DFT-r2SCAN gives Ni3InSnS2 in R-3m an interband ε2 (3 eV) of 13 and an interband ε2 (5 eV) of 6.7.

DFT-r2SCAN gives ScZn2Ga in Cmcm an interband ε2 (3 eV) of 17 and an interband ε2 (5 eV) of 9.8.

DFT-r2SCAN predicts that FeCoIrAl in F-43m has an interband ε2 (3 eV) of 17 and an interband ε2 (5 eV) of 8.1.

DFT-r2SCAN gives La2AgAl3Ge4 in P-4m2, No. 115 an interband ε2 (0.5 eV) of 50, an interband ε2 (0.75 eV) of 34, an interband ε2 (1 eV) of 31, an interband ε2 (1.25 eV) of 32, an interband ε2 (1.5 eV) of 29 and an interband ε2 (2 eV) of 26.

DFT-r2SCAN predicts that Nb2CuSn in P4/mmm, No. 123 has an interband ε2 (3 eV) of 16 and an interband ε2 (5 eV) of 15.

DFT-r2SCAN predicts that MoRu5 in Cm, No. 8 has an interband ε2 (0.5 eV) of 141, an interband ε2 (0.75 eV) of 65, an interband ε2 (1 eV) of 51, an interband ε2 (1.25 eV) of 43, an interband ε2 (1.5 eV) of 44 and an interband ε2 (2 eV) of 49.

DFT-r2SCAN predicts that Mg2HfZn9 in R-3m has an interband ε2 (3 eV) of 25 and an interband ε2 (5 eV) of 4.8.

DFT-r2SCAN predicts that MnCoCuZn in F-43m, No. 216 has an interband ε2 (0.5 eV) of 7.5, an interband ε2 (0.75 eV) of 10, an interband ε2 (1 eV) of 16, an interband ε2 (1.25 eV) of 18, an interband ε2 (1.5 eV) of 25 and an interband ε2 (2 eV) of 15.

DFT-r2SCAN predicts that FeCu2Zn in P4mm has an interband ε2 (3 eV) of 13 and an interband ε2 (5 eV) of 7.2.

DFT-r2SCAN predicts that Ti3InN in Pm-3m has an interband ε2 (3 eV) of 15 and an interband ε2 (5 eV) of 7.8.

DFT-r2SCAN predicts that Hf3Rh4Ag in R-3m has an interband ε2 (3 eV) of 16 and an interband ε2 (5 eV) of 15.

DFT-r2SCAN predicts that Ac3V2N6 in I4/mmm has an interband ε2 (3 eV) of 10 and an interband ε2 (5 eV) of 5.8.

DFT-r2SCAN predicts that MnNiIr2 in I4/mmm, No. 139 has an interband ε2 (3 eV) of 20 and an interband ε2 (5 eV) of 6.1.

DFT-r2SCAN gives KYbS2 in R-3m, No. 166 an interband ε2 (0.5 eV) of 0.80, an interband ε2 (0.75 eV) of 4.7, an interband ε2 (1 eV) of 2.5, an interband ε2 (1.25 eV) of 1.4, an interband ε2 (1.5 eV) of 1.2 and an interband ε2 (2 eV) of 0.81.

DFT-r2SCAN predicts that MgCoGa in Imma, No. 74 has an interband ε2 (3 eV) of 14 and an interband ε2 (5 eV) of 8.5.

DFT-r2SCAN gives Pd6Ag2Sn in C2/m, No. 12 an interband ε2 (0.5 eV) of 78, an interband ε2 (0.75 eV) of 44, an interband ε2 (1 eV) of 33, an interband ε2 (1.25 eV) of 26, an interband ε2 (1.5 eV) of 23 and an interband ε2 (2 eV) of 17.